compound & symmetry & method & result \\
\hline
MgPd6As & P4/mmm, tetragonal & DFT (r2SCAN) & ΔE_f -0.35 eV per atom \\
Rb2CuNiCl6 & I4/mmm & r2SCAN+U & magnitude of the Cu quadrupole coupling constant 68.3 MHz; maximum copper nuclear quadrupole resonance (NQR) frequency 34.1 MHz; zz component of the Ni electric-field-gradient tensor in its principal axis system -9.01 ×10²¹ V/m²; asymmetry parameter η of the Ni EFG tensor 0.00; magnitude of the Ni quadrupole coupling constant 35.3 MHz; maximum nickel nuclear quadrupole resonance (NQR) frequency 17.6 MHz \\